Computed values

| Compound | Space group | Case | Functional | Remark | Result |
|---|---|---|---|---|---|
| monoclinic IrIBr$_{6}$ | #12 | - | r2SCAN+rVV10 | - | reflectance at 450 nm 17 %; reflectance at 550 nm 16 %; reflectance at 633 nm 21 %; reflectance at 650 nm 21 % |
| tetragonal scandium telluride ScTe$_{4}$(1 1 0) slab | #124 | - | r2SCAN+rVV10 | - | WF 4.89 eV |
| Li2CdFeF6 | P1 | - | hybrid DFT (HSE06) | - | maximum absolute site-projected moment within Fe spheres 3.44 μB |
| tetragonal Fe-Co compound FeCo$_{9}$ | #83 | - | DFT (r2SCAN) | - | density ρ 8.92 g/cm³; cohesive energy 4.73 eV/atom; total DOS at the Fermi energy 0.67 per eV per atom |
| orthorhombic ordered TaW$_{1.5}$Mo$_{0.5}$ | #65 | - | DFT (r2SCAN) | - | color coordinate L* 78; CIELAB red-green coordinate a* 3; CIELAB b* (+ yellow, − blue) 1; colour coordinate C* (CIELAB) 3 |
| tetragonal strontium magnesium copper germanide SrMgCuGe$_{2}$ | #119 | - | DFT (r2SCAN) | - | abs. cross section per particle volume (small sphere in water, 400–700 nm) 14 μm²/μm³; abs. cross section per particle volume (small sphere in water, 700–1350 nm) 9.7 μm²/μm³ |
| SrThBr6 | Pmma | Th on Sr's site | r2SCAN+rVV10 with HSE06 band edges | further charges may be stable | zero-phonon line for hole capture in charge state +1 2.81 eV; Franck–Condon shift for hole capture at charge +1 0.53 eV; mean phonon energy ħω for hole capture at q = +1 17 meV; lower bound to the Huang-Rhys S factor for hole capture at a centre in charge state +1 30.9; classical barrier height E$_{b}$ for nonradiative h⁺ capture at q = +1 2.45 eV; E$_{em}$ (radiative h⁺ capture, initial charge +1) 2.28 eV |
| CoIr3 | Cmmm | - | DFT (r2SCAN) | - | magnitude of the Co spin magnetic moment with spin-orbit coupling 2.02 μB |
| orthorhombic CrOBr | #59 | - | r2SCAN+U+rVV10 | - | energy above the convex hull 59 meV atom⁻¹; density ρ 4.71 g/cm³ |
| Ga2Po5 | I4/m | - | r2SCAN+rVV10 | - | electron eff. mass (ab plane) 0.16 m_e; effective mass of electrons along the crystallographic c axis 0.14 m_e |
| tetragonal V-Ni-Pd compound V$_{5}$Ni$_{4}$Pd | #123 | - | DFT (r2SCAN) | metallic, and in good metals electrons carry most of the heat | B/G 2.29; speed of sound (longitudinal) 6.21 km/s; speed of sound (transverse waves) 3.26 km/s; average sound speed v$_{avg}$ 3.65 km/s; θ$_{Debye}$ 472 K; κ$_{min}$ 1.3 W m⁻¹ K⁻¹ |
| BaBePuN3 | P21/m | - | DFT (r2SCAN) | - | density of states at the Fermi energy including spin-orbit interaction 0.13 per eV per atom |